formula & method & cell volume (Z = 1) [Å³] & volume per atom [Å³] \\
\hline
CsCl-type MgLa & PET-OMat-S (machine-learned potential) & 62.53 & 31.26 \\